At the PET-MAD, by classical dynamics level, Na$_4$SnO$_3$ in Cc (element: Na, temperature: 600, vacancies: 2) (remark: an upper limit) shows a log₁₀ of the sodium self-diffusion coefficient (or its upper limit) from molecular dynamics with a universal machine-learning potential at 600 K with 2% of Na sites vacant of -8.08 cm²/s and a log σ$_{ion}$ (or upper bound) for Na from uMLIP MD at T = 600 K and 2% Na-site vacancy concentration of -3.10 S/cm.